DFT results

LiSmTe2 (R-3m); MACE-MPA-0 (machine-learned potential); unit cell volume (hexagonal axes, Z = 3): 358.5 Å³; volume per atom: 29.87 Å³